La2Mn3RhP4 (space group P-4m2, tetragonal), Cu atom occupying a Mn lattice site (site 3 of 3), 1/9 substitution
functional: DFT (r2SCAN)
spin polarisation near the Fermi level: -3.05 %
largest spin moment on one atom: 3.517 μB

LaMnRuC2 (space group I-4m2, tetragonal), neutral Ru-site vacancy, calculated in a cell of 25 atoms
functional: DFT (r2SCAN)
spin polarisation near the Fermi level: -2.95 %
net spin moment of the cell: 11.57 μB
largest spin moment on one atom: 2.802 μB

MnAuCuAl(110) surface (space group F-43m, cubic), 8.6 Å thick layer
functional: DFT (PBEsol)
remark: doubtful
spin polarisation near the Fermi level: -17.13 %